CuNiAsS2 (Cmc21, No. 36)
functional: r2SCAN
mean Cu Bader volume: 12.5 Å^3
mean Ni Bader volume: 10.7 Å^3
mean As Bader volume: 17.3 Å^3
mean S Bader volume: 19.7 Å^3

C12H16Br2O2 (P-1, No. 2)
functional: r2SCAN+rVV10
mean C Bader volume: 7.6 Å^3
mean H Bader volume: 6.3 Å^3
mean O Bader volume: 17.9 Å^3
mean Br Bader volume: 35.1 Å^3

SrMg2Cu (Cmcm, No. 63)
functional: r2SCAN
mean Sr Bader volume: 22.5 Å^3
mean Mg Bader volume: 17.1 Å^3
mean Cu Bader volume: 44.1 Å^3

Fe3V2W(PO4)6 (R3, No. 146)
functional: r2SCAN+U
mean Fe Bader volume: 7.5 Å^3
mean V Bader volume: 11.6 Å^3
mean W Bader volume: 9.8 Å^3
mean P Bader volume: 2.8 Å^3
mean O Bader volume: 15.2 Å^3

YTaN2 (P63/mmc)
functional: r2SCAN
mean Y Bader volume: 11.9 Å^3
mean Ta Bader volume: 12.5 Å^3
mean N Bader volume: 11.9 Å^3

CsGdNb6Cl18 (R3)
functional: r2SCAN+rVV10
mean Cs Bader volume: 34.3 Å^3
mean Gd Bader volume: 16.3 Å^3
mean Nb Bader volume: 13.7 Å^3
mean Cl Bader volume: 27.4 Å^3

C4H32N2O20P4Zn (P-1, No. 2)
functional: r2SCAN+rVV10
mean N Bader volume: 12.5 Å^3
mean H Bader volume: 2.7 Å^3
mean Zn Bader volume: 8.7 Å^3
mean C Bader volume: 9.5 Å^3
mean P Bader volume: 3.4 Å^3
mean O Bader volume: 17.5 Å^3

Bi3SeBr7 (P3m1)
functional: r2SCAN+rVV10
mean Bi Bader volume: 22.6 Å^3
mean Se Bader volume: 35.2 Å^3
mean Br Bader volume: 38.3 Å^3

SrCaAg2Zn2 (P-3m1, No. 164)
functional: r2SCAN
mean Sr Bader volume: 21.3 Å^3
mean Ca Bader volume: 14.4 Å^3
mean Ag Bader volume: 30.6 Å^3
mean Zn Bader volume: 24.1 Å^3

Hf4Ni3Ir (Pmm2, No. 25)
functional: r2SCAN
mean Hf Bader volume: 14.0 Å^3
mean Ni Bader volume: 17.7 Å^3
mean Ir Bader volume: 23.4 Å^3

Rb3Li2NpCl9 (P-3m1, No. 164)
functional: r2SCAN+U
mean Rb Bader volume: 29.9 Å^3
mean Li Bader volume: 3.8 Å^3
mean Np Bader volume: 18.0 Å^3
mean Cl Bader volume: 34.1 Å^3

Ni6Zn5Ga (P2/m)
functional: r2SCAN
mean Ni Bader volume: 12.0 Å^3
mean Zn Bader volume: 11.1 Å^3
mean Ga Bader volume: 11.8 Å^3

KTe3O6F (R-3, No. 148)
functional: r2SCAN
mean K Bader volume: 20.3 Å^3
mean Te Bader volume: 17.8 Å^3
mean O Bader volume: 15.8 Å^3
mean F Bader volume: 13.6 Å^3

V4SiC2S (P-6m2, No. 187)
functional: r2SCAN
mean V Bader volume: 8.5 Å^3
mean Si Bader volume: 17.4 Å^3
mean C Bader volume: 10.9 Å^3
mean S Bader volume: 16.4 Å^3

Ca2PdPt (Fm-3m)
functional: r2SCAN
mean Ca Bader volume: 12.9 Å^3
mean Pd Bader volume: 26.8 Å^3
mean Pt Bader volume: 31.5 Å^3

ZnC4N2S4O8F12 (P21/c)
functional: r2SCAN+rVV10
mean Zn Bader volume: 8.5 Å^3
mean C Bader volume: 3.1 Å^3
mean N Bader volume: 16.0 Å^3
mean S Bader volume: 5.2 Å^3
mean O Bader volume: 16.3 Å^3
mean F Bader volume: 14.6 Å^3